DFT results

compound; space group; theory; unit cell volume (24 atoms) [Å³]; volume per atom [Å³]
Cs2PbO3; No. 36; vdW-DF-cx; 538.3; 22.43